formula & symmetry & method & volume [Å³/atom] \\
\hline
In4PAs2Sb & R3m & HISS+SOC & 28.7 \\
PrRu4B4 & I4_1/acd, tetragonal & r²SCAN & 11.9 \\
AlB & R3m, no. 160 & MS-PBEl & 11.3 \\
Pr(NO3)(OH)2 & P21 & r²SCAN+rVV10 & 10.4 \\